DFT results

At the a learned potential, quasi-harmonic to first order, at constant pressure, on a structure that the potential relaxed and DFT didn't level, Li4Pd7Ge6 in Im-3m, cubic shows a heat capacity at constant pressure at 300 K by a learned potential of 400 J/(mol K). According to a learned potential, quasi-harmonic to first order, at constant pressure, on a structure that the potential relaxed and DFT didn't, Ca2Pd3Ge4 in Cmcm has a heat capacity at constant pressure at 300 K by a learned potential of 219.6 J/(mol K). According to PET-OMAD, quasi-harmonic to first order, at constant pressure (on a structure that the potential relaxed and DFT didn't), TaRuSb in F-43m, cubic has a heat capacity at constant pressure at 300 K by a learned potential of 72.0 J/(mol K). At the a learned potential, quasi-harmonic to first order, at constant pressure, on a structure that the potential relaxed and DFT didn't level, MgTcSb in P4/nmm shows a heat capacity at constant pressure at 300 K by a learned potential of 70.8 J/(mol K).